First-principles data

formula  symmetry  case  theory  result
Ni1 O8 P2 Sb1  P21/m  -  r²SCAN+U shifted to the HSE06 gap  refractive index at 589 nm (nearly perpendicular to the ac plane) 0.04; refractive index at 589 nm (at 9° from c) 1.57; refractive index at 589 nm (nearly perpendicular to the bc plane) 1.81
Al1 La3 O1  Pm-3m  -  OFR2  density of states within about 0.4 eV of the Fermi level 0.703 states/eV per atom
CsCl-type CaPd  -  (110)-oriented surface, outermost layer CaPd, subsurface CaPd  r2SCAN meta-GGA  work function 3.11 eV
BaCu2Se3  P21/m  -  r2SCAN meta-GGA  colour CIELAB (L*) 61; colour CIELAB (a*) 2; colour CIELAB (b*) 9; colour CIELAB (C*) 9